Simulation summary

Q: What does r2SCAN+rVV10 give for C26H20MnN10O4S2 (P-1)?
A: The Mn 3d electron count per atom (filled states) is 5.2, the centre of gravity of the occupied Mn 3d states with respect to the top of the valence band is -1.87 eV, the C 2p electron count per atom (filled states) is 2.4, the centre of gravity of the occupied C 2p states with respect to the top of the valence band is -6.32 eV, the O 2p electron count per atom (filled states) is 4.5 and the centre of gravity of the occupied O 2p states with respect to the top of the valence band is -6.58 eV.

Q: What does r²SCAN give for the 121Sb Mössbauer parameters of Zr3Pd4Bi2Sb2 (zirconium palladium bismuth antimonide) (I-42m)?
A: The antimony isomer shift referenced to InSb is 1.64 mm/s, the antimony nuclear quadrupole coupling e²Qq is -2.03 mm/s, the Sb-site V_zz is 4.63 ×10²¹ V/m² and the Sb-site field-gradient asymmetry parameter is 0.83.

Q: What does PBEsol give for a neutral missing barium atom (site 1 of 2) in Ba2BiNbO6 (barium bismuth niobium oxide) (R3) (periodic cell with 30 atoms)?
A: The mean outward relaxation of the nearest neighbours around the defect is 0.319 Å and the maximum change in position of a host atom is 0.461 Å.

Task: estimate the r2SCAN+U result for Mn2F5 (manganese fluoride) (Cmcm).
Answer: crystallographic density D_x 3.29 g/cc and decomposition energy ΔE_d (compound minus competing phases) 10 meV/atom
Measurements on Mn2F5 (phase not stated) find a density of 3.86 g/cm³ (powder, directly measured, not X-ray).